{"compound": "tetragonal In3BN2P2", "space_group": "P-4m2, #115", "method": "r2SCAN meta-GGA", "volume of the conventional unit cell (8 atoms) [Å³]": 134.2}
{"compound": "trigonal Cd2HgF6", "space_group": "P-3m1, #164", "method": "DFT (PBEsol)", "volume of the conventional unit cell (9 atoms) [Å³]": 120.4}
{"compound": "trigonal Ni2Ga2Al", "space_group": "P-3m1, #164", "method": "HSE12s", "volume of the conventional unit cell (Z = 1) [Å³]": 67.24}
{"compound": "SrCa5Sn10", "space_group": "Amm2", "method": "SevenNet-0 (machine-learned potential)", "volume of the conventional unit cell (32 atoms) [Å³]": 935.3}
{"compound": "hexagonal CaLuS2", "space_group": "P6_3/mmc, #194", "method": "r2SCAN meta-GGA", "volume of the conventional unit cell [Å³]": 168.6, "number of atoms in the cell": 8}
{"compound": "Sr2Np2N5", "space_group": "Ima2", "method": "r2SCAN meta-GGA", "volume of the conventional unit cell [Å³]": 597.2, "number of formula units Z": 4}
{"compound": "trigonal TiPt2S3Se3", "space_group": "P3m1, #156", "method": "rev-vdW-DF2", "volume of the conventional unit cell [Å³]": 182.7, "number of atoms in the cell": 9}
{"compound": "K6P6O18·3H2O", "space_group": "P21/m", "method": "r2SCAN meta-GGA", "volume of the conventional unit cell [Å³]": 1036, "number of formula units Z": 2, "volume per atom [Å³]": 13.28}
{"compound": "BaMn2As2", "space_group": "I4/mmm", "method": "revPBE+D3", "volume of the conventional unit cell [Å³]": 211.8, "number of atoms in the cell": 10}
{"compound": "rhombohedral Ba2LaN2", "space_group": "R-3m, #166", "method": "r²SCAN+rVV10", "volume of the conventional unit cell (hexagonal axes, 15 atoms) [Å³]": 407.7}
{"compound": "SnGe2", "space_group": "P6222", "method": "DFT (PBEsol)", "volume of the conventional unit cell [Å³]": 190.5, "number of formula units Z": 3}
{"compound": "Mo3Sb", "space_group": "Pm-3n", "method": "SG4", "volume of the conventional unit cell (Z = 2) [Å³]": 129.7}